{"formula": "Ba2Y3Te6", "sg": "C2/m", "xc": "r2SCAN+rVV10", "elastic constant (C44) [GPa]": 28.8, "elastic constant (C55) [GPa]": 29.5, "elastic constant (C66) [GPa]": 23.1, "elastic constant (C15) [GPa]": -14.4, "elastic constant (C25) [GPa]": 12.8, "elastic constant (C35) [GPa]": -0.9}
{"formula": "monoclinic Bi₂Te₃ (bismuth telluride)", "sg": "C2/m, monoclinic", "xc": "r2SCAN+rVV10", "elastic constant (C44) [GPa]": 30.9, "elastic constant (C55) [GPa]": 14.7, "elastic constant (C66) [GPa]": 5.6, "elastic constant (C15) [GPa]": -9.5, "elastic constant (C25) [GPa]": 7.4, "elastic constant (C35) [GPa]": -1.0}